Computed values

According to PET-OMAD-S (machine-learned potential), Ta (Pm-3n) has a unit cell volume (8 atoms) of 143.8 Å³ and a volume per atom of 17.97 Å³.
According to DFT-r2SCAN, SrNiAuGa (R3m) has a volume of the conventional unit cell (hexagonal axes) of 259.1 Å³, a number of formula units Z of 3 and a volume per atom of 21.59 Å³.
According to PET-OMat-S (machine-learned potential), 3C-GeC has a unit cell volume (Z = 4) of 97.53 Å³.
At the DFT-PBEsol level, CdSc4P4Se (R3m) shows a cell volume V (hexagonal axes) of 773.7 Å³ and a number of formula units Z of 3.
At the DFT-r2SCAN level, Li7Sr8Mg3Ga8Al14N31 (P1) shows a volume of the unit cell of 857.0 Å³ and a number of atoms in the cell of 71.
According to r²SCAN+rVV10, Lu2Ir2Al (Immm) has a cell volume V of 189.5 Å³, a number of atoms in the cell of 10 and a volume per atom of 18.95 Å³.
At the DFT-r2SCAN level, CuAu-ordered AgInSe2 shows a unit-cell volume of 112.0 Å³ and a number of atoms in the cell of 4.
At the DFT-r2SCAN level, full-Heusler Co2MnGa shows a cell volume of 182.9 Å³, a number of formula units Z of 4 and a volume per atom of 11.43 Å³.